{"compound": "AgInSnSe4", "space_group": "I-4, no. 82", "method": "DFT (r2SCAN)", "cell volume [Å³]": 401.6, "number of atoms in the cell": 14}
{"compound": "GeIrF8", "space_group": "C2/c, no. 15", "method": "DFT (r2SCAN)", "unit cell volume [Å³]": 501.2, "number of formula units Z": 4}
{"compound": "V4C3N", "space_group": "R-3m, no. 166", "method": "DFT (r2SCAN)", "volume of the unit cell (hexagonal axes, Z = 3) [Å³]": 211.4}
{"compound": "TiTaAl4", "space_group": "Amm2", "method": "DFT (r2SCAN)", "conventional cell volume [Å³]": 189.5, "number of formula units Z": 2}
{"compound": "TaTe", "space_group": "P-6m2", "method": "r2SCAN+SOC", "volume of the unit cell (2 atoms) [Å³]": 42.78, "volume per atom [Å³]": 21.39}
{"compound": "MgCN2 (magnesium carbodiimide)", "space_group": "R-3m, no. 166", "method": "DFT (PBE)", "cell volume V (hexagonal axes) [Å³]": 133.8, "number of atoms in the cell": 12}
{"compound": "KLu2NbO6", "space_group": "C2/m, no. 12", "method": "SevenNet-l3i5 (machine-learned potential)", "volume of the conventional unit cell (Z = 4) [Å³]": 548.9, "volume per atom [Å³]": 13.72}
{"compound": "TlInAsBr", "space_group": "Fmmm, no. 69", "method": "DFT (LDA)", "volume of the conventional unit cell [Å³]": 864.9, "number of atoms in the cell": 32, "volume per atom [Å³]": 27.03}